DFT results

Formula	Symmetry	Method	Remark	Result
CuBe2BS4	P-421m, tetragonal	DFT (r2SCAN)	-	magnetic moment 0.00 μB/formula unit
CoNi2Si	Fm-3m	DFT (PBEsol)	another spin order may be lower	total spin moment per formula unit 1.28 μB